Calculated properties

Formula & Symmetry & Case & Functional & GGA-RPBE energy gap [eV] \\
\hline
tetragonal Li$_6$PbSi & P4/mmm, no. 123 & compare: mixture & RPBE & 0.00 \\